PBEsol+SOC predicts that CoWN2 [P63mc] (remark: not the ground state) has a magnetic moment per formula unit of 2.49 μB. DFT-PBE gives BaAu [P63/mmc] a magnetic moment of 0.00 μB per formula unit.